Simulation summary

crystal & symmetry & case & method & remark & result \\
\hline
Mg₃Au₂Hg₂Sb₄ (magnesium gold mercury antimonide) & P-3m1 & - & r²SCAN & doubtful: the average over energy may be far from the value at the Fermi level itself, and can even change the other way & density of electronic states g(E) within roughly 0.4 eV on either side of the Fermi level 0.312 states/eV per atom \\
V₇Al intermetallic & R-3m & Tl atom occupying an Al lattice site, sublattice concentration 1/4 & r²SCAN & - & density of electronic states g(E) within roughly 0.4 eV on either side of the Fermi level 1.195 states/eV per atom \\
Cu₂InS₃ (copper indium sulfide) & Cm & - & BEEF-vdW & - & density of electronic states g(E) within roughly 0.4 eV on either side of the Fermi level 0.517 states/eV per atom \\
CdPd₈Te₆ (cadmium palladium telluride) & P1 & pair in the far arrangement & GGA-PBEsol & - & density of electronic states g(E) within roughly 0.4 eV on either side of the Fermi level 0.483 states/eV per atom \\
rock-salt NbC & Fm-3m & - & mBEEF & - & density of electronic states g(E) within roughly 0.4 eV on either side of the Fermi level 0.347 states/eV per atom \\
Ni₂SSe₃ & C2/m & - & r2SCAN-L & - & density of electronic states g(E) within roughly 0.4 eV on either side of the Fermi level 0.469 states/eV per atom \\
Mn₂Ni₃Cu intermetallic & P4/mmm & at the lattice parameters of Mn₂Pd₃Cu & BEEF-vdW & - & density of electronic states g(E) within roughly 0.4 eV on either side of the Fermi level 0.872 states/eV per atom; maximum local spin moment 3.887 μB \\
Al₃CoCu₂Sc₂Zr & Amm2 & neutral Zr vacancy defect, simulation box of 36 atoms & GGA-PBEsol & - & density of electronic states g(E) within roughly 0.4 eV on either side of the Fermi level 0.846 states/eV per atom \\
D019 Fe3Ge & P63/mmc & Ni substituting for Ge, 1 in 6 & BEEF-vdW & - & density of electronic states g(E) within roughly 0.4 eV on either side of the Fermi level 0.848 states/eV per atom; spin polarization near the Fermi level -13.04 %; M_tot per cell 38.33 μB; maximum local spin moment 2.153 μB \\
PdNi₆ intermetallic & I4/mmm & Co atom occupying a Ni lattice site (site 2 of 3), sublattice concentration 1/30 & r²SCAN & - & density of electronic states g(E) within roughly 0.4 eV on either side of the Fermi level 1.159 states/eV per atom; spin polarization near the Fermi level -73.19 %; M_tot per cell 25.1 μB; maximum local spin moment 2.078 μB \\
Hf₂Ta₃Mo₃C₈ (hafnium tantalum molybdenum carbide) & P1 & neutral Ta-on-Hf antisite defect (site 1 of 2), simulation box of 32 atoms & HSEsol & doubtful: the cells may differ in a second way, such as a distortion that only some of them made, so their differences needn't come from the stated change & density of electronic states g(E) within roughly 0.4 eV on either side of the Fermi level 0.205 states/eV per atom \\
HfV₃In₂C₂ (hafnium vanadium indium carbide) & P3m1 & Ti atom occupying a vanadium lattice site (site 3 of 3), sublattice concentration 1/12 & HISS & - & density of electronic states g(E) within roughly 0.4 eV on either side of the Fermi level 0.381 states/eV per atom \\